First-principles data

When Pm-3m MgAu(111) on P4/nmm PrSF(001) is calculated with r²SCAN+rVV10, the shortest distance across is 2.43 Å and the interface dipole is -0.960 eV.
We ran r²SCAN+rVV10 on AuGe4Te5 (I4/mmm) and found that its mean Bader basin volume (Au) is 23.5 Å³, its mean Bader basin volume (Ge) is 19.6 Å³ and its mean Bader basin volume (Te) is 30.3 Å³.
We ran r2SCAN on ScMn2 (Cmcm, No. 63) and found that its shear modulus is 60.1 GPa, its Young's modulus is 139 GPa, its Poisson ratio is 0.15, its density is 5.12 g/cm³, its hydrostatic bulk modulus is 66.0 GPa and its universal anisotropy index is 0.09.
We ran r2SCAN on SrGeTeO6 (P312) and found that its largest Pockels coefficient is 0.66 pm/V, its largest n3r is 4.18 pm/V and its largest n3r over the permittivity along the field is 0.41 pm/V.
When V3Fe3Al2 (R3m, No. 160) is calculated with r2SCAN, the states at the Fermi level is 0.027 per eV per atom.
We ran MS-B86bl on UPt2Ge2 (P4/nmm, No. 129) (remark: doubtful: it includes the strain energy of another functional's geometry) and found that its formation energy is -0.5 eV/atom.
We ran PBEsol on B2 UBi and found that its elastic Debye temperature is 152.5 K.
We ran r²SCAN+rVV10 and r²SCAN on Zn3TeSe2 (Cc, No. 9) (remark: signs depend on the cell's orientation) and found that its piezoelectric strain coefficient (d11) is 0.0 pC/N, its piezoelectric strain coefficient (d12) is 0.0 pC/N, its piezoelectric strain coefficient (d13) is 0.0 pC/N, its piezoelectric strain coefficient (d15) is -0.1 pC/N, its piezoelectric strain coefficient (d24) is 0.2 pC/N and its piezoelectric strain coefficient (d26) is 0.0 pC/N.
We ran r2SCAN on Sr3Ir4Ga2 (C2/m) and found that its interband ε2 (3 eV) is 12 and its interband ε2 (5 eV) is 5.5.
We ran r2SCAN on Pr2Fe17N3 (R-3m) and found that its mean Bader charge (Pr) is 1.62 e, its mean Bader charge (Fe) is 0.08 e and its mean Bader charge (N) is -1.51 e.
We ran Boltzmann equation in PET-MAD, on a structure that the potential relaxed and DFT didn't on GaAlO3 (C2/m, No. 12) (temperature: 300) and found that its share of the lattice thermal conductivity that is tunnelling between modes at 300 K by the Boltzmann equation in a learned potential is 1.28 %, its share of the heat-carrying phonons' scattering that is by four-phonon collisions at 300 K by the Boltzmann equation in a learned potential is 3.2 %, its free path beyond which half of the heat is carried at 300 K by the Boltzmann equation in a learned potential is 62.2 nm, its lattice thermal conductivity along a at 300 K by the Boltzmann equation in a learned potential is 18.40 W/(m K), its lattice thermal conductivity along b at 300 K by the Boltzmann equation in a learned potential is 33.68 W/(m K) and its lattice thermal conductivity along c at 300 K by the Boltzmann equation in a learned potential is 22.12 W/(m K).
When Au5AlBi (P4/mmm) is calculated with r2SCAN, the mean Bader charge (Au) is -0.46 e, the mean Bader charge (Al) is 1.73 e and the mean Bader charge (Bi) is 0.60 e.
We ran r²SCAN+rVV10 on Rb3Sc3HfSe8 (R-3m, No. 166) and found that its energy above hull is 2 meV/atom, its cohesive energy is 4.72 eV/atom, its density is 4.69 g/cm³ and its formation energy with spin-orbit coupling is -1.820 eV/atom.
We ran PET-OMAD-S+D3(BJ) (machine-learned potential) on CSe2 (R-3c, No. 167) (at 1 GPa) and found that its volume is 23 Å³/atom.
We ran r2SCAN on YCuHfS4 (Imma) and found that its mean Bader basin volume (Y) is 13.9 Å³, its mean Bader basin volume (Cu) is 15.1 Å³, its mean Bader basin volume (Hf) is 12.4 Å³ and its mean Bader basin volume (S) is 27.3 Å³.
When SrMgN (Cmcm) is calculated with r²SCAN+rVV10, the plasma frequency is 3.06 eV, the rms Fermi velocity is 5.27 ×10⁵ m/s, the resistivity times mean free path is 28.4 ×10⁻¹⁶ Ω m², the lowest plasma frequency is 0.82 eV, the highest plasma frequency is 3.98 eV and the resistivity times mean free path along best axis is 17.4 ×10⁻¹⁶ Ω m².
We ran r2SCAN on EuNi9In2 (P4/mbm) and found that its states at the Fermi level per eV per atom of its element (Eu 5d) is 0.22, its states at the Fermi level per eV per atom of its element (Eu 4f) is 1.78, its states at the Fermi level per eV per atom of its element (Ni 3d) is 0.71, its states at the Fermi level per eV per atom of its element (In 5s) is 0.058 and its states at the Fermi level per eV per atom of its element (In 5p) is 0.20.
When Pnna BiTaO4(010) on P63mc AlN(11-20) is calculated with r²SCAN+rVV10, the work of separation is 1.56 J/m², the shortest distance across is 1.90 Å and the interface dipole is -2.24 eV.
When Mg3Pt12Zn (P4/mmm) is calculated with r2SCAN, the states at the Fermi level is 0.92 per eV per atom.
When Tb2O3 (C2/m, No. 12) is calculated with r2SCAN, the nearest neighbours (Tb–O) is 2.20 Å.
We ran r2SCAN on Sc2CuGa3 (P3m1) and found that its shear modulus is 69.6 GPa, its Young's modulus is 168 GPa, its Poisson ratio is 0.20, its density is 5.84 g/cm³, its hydrostatic bulk modulus is 92.9 GPa and its universal anisotropy index is 0.13.
When Nb3B2 (P4/mbm, No. 127) is calculated with r2SCAN, the resistivity rise at 300 K is 0.43 % per K, the resistivity at 77 K is 0.62 μΩ cm, the resistivity of 8nm wire along best of three axes at 300 K is 18 μΩ cm, the current weighted mean free path at 300 K is 18 nm, the Drude lifetime at 300 K is 25 fs and the electronic thermal conductivity by Wiedemann Franz at 300 K is 83 W/(m K).
When monoclinic Cu2GeS3 is calculated with r2SCAN, the density is 4.49 g/cm³, the energy above competing phases is 9 meV/atom and the cohesive energy is 3.82 eV/atom. Experimentally, it has a density of 4.36 g/cm³.
We ran r2SCAN on TiVMo14 (Cmmm, No. 65) and found that its quadrupole coupling size (V) is 0.545 MHz and its highest NQR line (V) is 0.107 MHz.